First-principles data

chalcopyrite zinc germanium phosphide (I$\bar{4}$2d); PBEsol; unit cell volume: 316.4 Å³; number of formula units Z: 4
EuTl3 (P63/mmc); r2SCAN; unit cell volume (8 atoms): 229.5 Å³
Ga$_2$MgSSeTe$_2$ (P1); MACE-MPA-0 (machine-learned potential); unit cell volume (Z = 1): 203.4 Å³
Ge$_3$N$_8$Si$_2$Sn (Pm); MACE-MPA-0 (machine-learned potential); unit cell volume (14 atoms): 177.5 Å³; volume per atom: 12.68 Å³
calcium oxide (CaO); r2SCAN; unit cell volume (8 atoms): 111.1 Å³
chalcopyrite MgP$_2$Sn; vdW-DF-cx; unit cell volume (16 atoms): 410.1 Å³
Ga$_2$O$_7$Ru (C2/m); r2SCAN+rVV10; unit cell volume (20 atoms): 213.6 Å³
Y4PAsBiSb (P2/m); HSE06; unit cell volume: 214.7 Å³; number of formula units Z: 1